Q: What does r²SCAN give for tetragonal ErAu₄ in I4/m, No. 87 (remark: metallic, and in good metals electrons carry most of the heat)?
A: The K/μ is 3.92, the longitudinal sound velocity vL is 3.23 km/s, the transverse elastic wave velocity vt is 1.41 km/s, the vm is 1.59 km/s, the Debye characteristic temperature is 178 K and the κL,min is 0.48 W/(m·K).

Q: What does r²SCAN give for orthorhombic CrFe₆Al₅ in Cmmm, No. 65 (remark: metallic, and in good metals electrons carry most of the heat)?
A: The K/μ is 1.49, the longitudinal sound velocity vL is 6.01 km/s, the transverse elastic wave velocity vt is 3.58 km/s, the vm is 3.96 km/s, the Debye characteristic temperature is 509 K and the κL,min is 1.4 W/(m·K).

Q: What does r²SCAN give for monoclinic Ca₃Ga₄Si₂ in C2/m, No. 12 (remark: metallic, and in good metals electrons carry most of the heat)?
A: The K/μ is 1.28, the longitudinal sound velocity vL is 5.64 km/s, the transverse elastic wave velocity vt is 3.49 km/s, the vm is 3.85 km/s, the Debye characteristic temperature is 409 K and the κL,min is 0.90 W/(m·K).

Q: What does r²SCAN give for orthorhombic YGeSi in Cmcm, No. 63 (remark: metallic, and in good metals electrons carry most of the heat)?
A: The K/μ is 1.54, the longitudinal sound velocity vL is 5.54 km/s, the transverse elastic wave velocity vt is 3.27 km/s, the vm is 3.62 km/s, the Debye characteristic temperature is 391 K and the κL,min is 0.89 W/(m·K).